Simulation summary

Ga₄SeSTe₄ (Cm); PET-OMat-S (machine-learned potential); Voigt–Reuss–Hill shear modulus 15.71 GPa; polycrystalline Young's modulus (Hill) 37.71 GPa; maximum zone-centre vibrational frequency of the computational cell 347.4 cm-1; E_mix (ref. Ga₂SeTe₂ and Ga₂STe₂, both Imm2) 0.342 meV atom⁻¹; VRH Poisson's ratio 0.200; longitudinal sound speed in the polycrystalline material 2.933 km/s
Zr3Ta5Si8 (Pm); PET-MAD-S 1.6 (machine-learned potential); Voigt–Reuss–Hill shear modulus 106.9 GPa; polycrystalline Young's modulus (Hill) 267.0 GPa; VRH Poisson's ratio 0.249; longitudinal sound speed in the polycrystalline material 5.899 km/s; speed of sound (shear waves, polycrystal) 3.413 km/s; Debye temperature from elastic constants 448.8 K